SevenNet-0 (machine-learned potential) predicts that ZnInAsSe (space group R3m, No. 160) has a unit cell volume (hexagonal axes) of 323.1 Å³, a number of formula units Z of 3 and a volume per atom of 26.92 Å³.
r2SCAN gives La2Ni4Sn3Ge (space group P-4m2) a unit cell volume of 195.7 Å³ and a number of atoms in the cell of 10.